Simulation summary

hexagonal Ga₂S₃ [No. 169] by r2SCAN meta-GGA => conventional cell volume (Z = 6) 660.3 Å³
Sr2Cu2O5 [P2/m] by GGA-PBEsol => unit cell volume 218.2 Å³, number of atoms in the cell 18, volume per atom 12.12 Å³
zinc-blende CuCl by B3LYP => volume of the conventional unit cell (Z = 4) 170.6 Å³
CdSnS₂ [No. 166] by HSE06 hybrid DFT => conventional cell volume (hexagonal axes, Z = 6) 537.4 Å³
TiV₂Cl₆ [No. 15] by r2SCAN+rVV10 => conventional cell volume (Z = 4) 760.7 Å³
Sc6Hf2N7 [P-3m1] by GGA-PBEsol => unit cell volume 178.9 Å³, number of formula units Z 1, volume per atom 11.93 Å³
YSc2In [Immm] by r2SCAN meta-GGA => cell volume V (8 atoms) 207.3 Å³
GeC₃Si₄O₁₆ [No. 5] by GGA-PBE => volume of the conventional unit cell 561.2 Å³, number of formula units Z 2